DFT results

## IrNTi3 [Imma, No. 74]
GGA-PBEsol results
total spin moment per formula unit: 0.00 μB

## CoMnSi4 [Cmce, No. 64]
r2SCAN meta-GGA results
total magnetic moment: 0.00 μB/formula unit

## Pd2SSe3 [P-1, No. 2]
r2SCAN+rVV10 results
magnetic moment: 0.00 μB/formula unit

## Be3MoN4 [Pmn21, No. 31]
r2SCAN meta-GGA results
total spin moment: 0.00 μB per formula unit

## Ir2O7V [P21/c, No. 14]
r2SCAN+rVV10 results
remark: the magnetic order is undecided
total spin moment per formula unit: 0.4 μB

## TiBiAl2O6 [R32]
r2SCAN meta-GGA results
remark: another spin order may be lower
total spin moment per formula unit: 1.0 μB

## F8H2K2V [P21/c, No. 14]
r2SCAN+U results
magnetic moment per formula unit: 1.00 μB

## Ga11NiSe30 [P1, No. 1]
r2SCAN+rVV10 results
total spin moment per formula unit: 0.00 μB

## CdPuRbSe3 [Cmcm, No. 63]
r2SCAN+rVV10 results
total spin moment: 0.00 μB per formula unit

## NaBaFeF6 [P-31c]
r2SCAN meta-GGA results
remark: another spin order may be lower
total spin moment: 5.00 μB/formula unit

## CGaMnMo [P-3m1, No. 164]
GGA-PBEsol results
remark: another spin order may be lower
total spin moment: 2.16 μB per formula unit

## CuSn2Bi3 [P-3m1]
r2SCAN+rVV10 results
magnetic moment per formula unit: 0.00 μB

## O8V3Zn2 [P63mc, No. 186]
r2SCAN+U results
remark: the magnetic order is undecided
magnetic moment: 3.00 μB/formula unit

## AgLiS2Sc2Se2 [R-3m, No. 166]
HSE06 hybrid DFT results
total magnetic moment per formula unit: 0.00 μB

## CaSnZn [P63/mmc, No. 194]
r2SCAN meta-GGA results
magnetic moment: 0.00 μB/formula unit

## Br4CeH2Y [P-6m2, No. 187]
r2SCAN+rVV10 results
magnetic moment: 0.00 μB/formula unit

## HLiO [Ama2, No. 40]
HSE06 hybrid DFT results
magnetic moment per formula unit: 0.00 μB

## F6MgSn [R-3, No. 148]
r2SCAN meta-GGA results
magnetic moment per formula unit: 0.00 μB

## NaTaW3O12 [C2/c]
SCAN results
M_tot per f.u.: 0.00 Bohr magnetons

## D022-Ga3Ti
r2SCAN+rVV10 results
net magnetic moment: 0.00 μB/formula unit

## Cs2Au2CdAs2 [C2/m]
r2SCAN meta-GGA results
M_tot per f.u.: 0.00 Bohr magnetons

## FeGePb [Ima2, No. 46]
r2SCAN meta-GGA results
remark: another spin order may be lower
M_tot per f.u.: 2.55 Bohr magnetons

## BaFeN2 [Cmce]
r2SCAN meta-GGA results
net magnetisation: 0.00 μB per formula unit

## C8CaO8Zr12 [R-3m, No. 166]
r2SCAN meta-GGA results
magnetic moment per formula unit: 0.00 μB

## Ni2Te6V [C2/m, No. 12]
HSE12s results
remark: another spin order may be lower
magnetic moment per formula unit: 2.01 μB

## sulphotsumoite (Bi3STe2)
vdW-DF-cx results
magnetic moment: 0.00 μB/formula unit

## Cr4MgMnSe8 [F-43m, No. 216]
mBEEF results
M_tot per f.u.: 17.00 Bohr magnetons

## (NF4)(HF2) [I-4m2]
r2SCAN+D4 results
net moment per formula unit: 0.00 μB

## chalcocyanite (CuO4S)
r2SCAN+rVV10 results
remark: in its own antiferromagnetic order
magnetic moment per formula unit: 0.00 μB

## TmAlF6 [Imma]
GGA-PBE results
remark: 4f moments left out
total magnetic moment per formula unit: 0.00 μB

## sulvanite Cu3S4V
r2SCANh results
M_tot per f.u.: 0.00 Bohr magnetons

## AgF8Rb6 [P-1, No. 2]
r2SCAN meta-GGA results
total magnetic moment: 1.00 μB per formula unit